With r2SCAN+rVV10, we obtain for rhombohedral HoRh3Ge7 (R-3c, #167) a formation enthalpy of -0.54 eV per atom.
Calculations on orthorhombic Cs2HgSn3S8 (P2_12_12_1, #19) with PBE0 yield a formation enthalpy of -0.71 eV per atom.
With DFT-r2SCAN, we obtain for orthorhombic CsPaTeO6 (Imma, #74) a formation enthalpy of -2.40 eV per atom.
Calculations on orthorhombic La2Pd2Ag (Cmmm, #65) with DFT-PBEsol yield a formation enthalpy of -0.63 eV per atom.
Calculations on triclinic C32H16GeI4N8 (P-1, #2) with r2SCAN+rVV10 yield a formation enthalpy of 0.04 eV per atom.
With DFT-r2SCAN, we obtain for orthorhombic La2Ni2Al (Cmmm, #65) a formation enthalpy of -0.36 eV per atom.
With DFT-r2SCAN, we obtain for rhombohedral Ca5Al9 (R-3m, #166) a formation enthalpy of -0.34 eV per atom.
Calculations on tetragonal HfTa2W3C6 (P4mm, #99) with DFT-HSE06 (remark: doubtful: it includes the strain energy of another functional's geometry) yield a formation enthalpy of -0.27 eV per atom.
Calculations on monoclinic Hg4S3Se (Cm, #8) with DFT-HSE06 yield a formation enthalpy of -0.26 eV per atom.
Calculations on Ru4RhAl5 (P4/m) with SG4 yield a formation enthalpy of -0.73 eV per atom.
With SevenNet-0 (machine-learned potential), we obtain for orthorhombic In2C3P6 (Cmmm, #65) (remark: doubtful: it relaxed to a cell whose proportions differ from the given one's by over 8%) a formation enthalpy of 0.64 eV per atom.
With MACE-MPA-0 (machine-learned potential), we obtain for hexagonal Nb4N2PAs (P-6m2, #187) a formation enthalpy of -0.90 eV per atom.